Calculated properties

At the r2SCAN level, the (101) surface of Nb2Rh2GaSb (I-42d) (ending in half a plane of Rh over NbSb, Rh and NbGa) shows a vacuum work function of 4.1 eV.
According to r2SCAN+U, Ti3O(PO4)3 (P21/m) has an energy separation to the next valence band of the same spin of 2.14 eV.
At the r2SCAN level, La4ZrZn5 (P4/mmm) shows a ρλ along the worst axis of 39.4 ×10⁻¹⁶ Ω m².
According to PBEsol, FeRhIn6 (Pmn21) has a largest local moment of 0.95 μ_B, a saturation magnetization of 0.07 T, a magnitude of the spin polarization at the Fermi level of 28 % and an E(lowest non-FM order) − E(FM) of 9 meV per magnetic atom.